Se6Y5 (space group C2/m, #12)
functional: r2SCAN+rVV10
fraction of daylight transmitted by a 10-nm-thick film: 89 %
spectral width of the indefinite-permittivity range: 0.00 eV
mean imaginary part of the interband dielectric function from 800 to 2500 nm: 7.7

CuNiS2 (space group I-42d)
functional: r²SCAN
fraction of daylight transmitted by a 10-nm-thick film: 67 %
spectral width of the indefinite-permittivity range: 0.00 eV
mean imaginary part of the interband dielectric function from 800 to 2500 nm: 50

Au2IrLa3 (space group C2/m, #12)
functional: r²SCAN
fraction of daylight transmitted by a 10-nm-thick film: 54 %
spectral width of the indefinite-permittivity range: 0.00 eV
mean imaginary part of the interband dielectric function from 800 to 2500 nm: 35

ordered Ba0.5Ca0.5Ag5 (space group Pmmm, #47)
functional: r²SCAN
fraction of daylight transmitted by a 10-nm-thick film: 49 %
spectral width of the indefinite-permittivity range: 0.00 eV
mean imaginary part of the interband dielectric function from 800 to 2500 nm: 27

Cu2GaSr (space group R-3m, #166)
functional: r²SCAN
fraction of daylight transmitted by a 10-nm-thick film: 53 %
spectral width of the indefinite-permittivity range: 0.47 eV
mean imaginary part of the interband dielectric function from 800 to 2500 nm: 15

α-BiLi
functional: r²SCAN
fraction of daylight transmitted by a 10-nm-thick film: 62 %
spectral width of the indefinite-permittivity range: 1.17 eV
mean imaginary part of the interband dielectric function from 800 to 2500 nm: 9.5

Au2LaSr (space group P4/mmm, #123)
functional: r²SCAN
fraction of daylight transmitted by a 10-nm-thick film: 51 %
spectral width of the indefinite-permittivity range: 0.00 eV
mean imaginary part of the interband dielectric function from 800 to 2500 nm: 26

Y2GaSe (space group R-3m)
functional: r²SCAN
fraction of daylight transmitted by a 10-nm-thick film: 45 %
spectral width of the indefinite-permittivity range: 0.00 eV
mean imaginary part of the interband dielectric function from 800 to 2500 nm: 19

Sc3Mg (space group P4/mmm)
functional: r²SCAN
fraction of daylight transmitted by a 10-nm-thick film: 33 %
spectral width of the indefinite-permittivity range: 0.00 eV
mean imaginary part of the interband dielectric function from 800 to 2500 nm: 33

Ti4NbN5 (space group C2/m)
functional: r²SCAN
fraction of daylight transmitted by a 10-nm-thick film: 60 %
spectral width of the indefinite-permittivity range: 0.00 eV
mean imaginary part of the interband dielectric function from 800 to 2500 nm: 26

La4NO3 (space group Cmmm, #65)
functional: r²SCAN
fraction of daylight transmitted by a 10-nm-thick film: 86 %
spectral width of the indefinite-permittivity range: 0.00 eV
mean imaginary part of the interband dielectric function from 800 to 2500 nm: 2.3

SrMo6Te6 (space group P-6)
functional: r2SCAN+rVV10
fraction of daylight transmitted by a 10-nm-thick film: 29 %
spectral width of the indefinite-permittivity range: 0.29 eV
mean imaginary part of the interband dielectric function from 800 to 2500 nm: 3.1

AsLa6S3Se2 (space group C2/m, #12)
functional: r2SCAN+rVV10
fraction of daylight transmitted by a 10-nm-thick film: 76 %
spectral width of the indefinite-permittivity range: 0.00 eV
mean imaginary part of the interband dielectric function from 800 to 2500 nm: 11

AsBaO6Te (space group P312, #149)
functional: r²SCAN
fraction of daylight transmitted by a 10-nm-thick film: 96 %
spectral width of the indefinite-permittivity range: 0.34 eV
mean imaginary part of the interband dielectric function from 800 to 2500 nm: 0.00

AgCaPd2 (space group P4/mmm, #123)
functional: r²SCAN
fraction of daylight transmitted by a 10-nm-thick film: 34 %
spectral width of the indefinite-permittivity range: 0.00 eV
mean imaginary part of the interband dielectric function from 800 to 2500 nm: 8.8

La4YC10 (space group Fmmm)
functional: r²SCAN
fraction of daylight transmitted by a 10-nm-thick film: 88 %
spectral width of the indefinite-permittivity range: 0.04 eV
mean imaginary part of the interband dielectric function from 800 to 2500 nm: 3.4